Simulation summary

crystal	symmetry	system	functional	Eg (RPBE) [eV]
Ca-Ag-Zn compound Ca4Ag3Zn	Pmm2, orthorhombic	compare: elements	RPBE	0.00